crystal	space group	functional	remark	result
Ti₂Ni₃Cu₃	R32	EAM (force field)	-	unit cell volume (hexagonal axes) 316.7 Å³; number of formula units Z 3
AuGa₂	Fm3̄m	revPBE	-	unit cell volume (12 atoms) 245.3 Å³
elemental iron	Fm3̄m	EAM (force field)	-	volume of the unit cell (4 atoms) 47.77 Å³; volume per atom 11.94 Å³
ilmenite-type lithium metaniobate	R3̄	HSE06	-	unit-cell volume (hexagonal axes) 334.5 Å³; number of formula units Z 6
C₄Br₄S₃	P1̄	HSE06+D3(BJ)	-	volume of the unit cell 496.2 Å³; number of atoms in the cell 22
SrAuS₂	R3̄m	PBEsol	doubtful: the cell's symmetry or starting geometry may have kept it from a lower structure	cell volume (hexagonal axes) 389.4 Å³; number of atoms in the cell 12
BaAg2GaSn	P4/nmm	CHGNet 0.3.0 (machine-learned potential)	-	cell volume (10 atoms) 259.3 Å³
HfZr3Au4Al4	Imm2	HSE06	-	volume of the conventional unit cell 444.4 Å³; number of atoms in the cell 24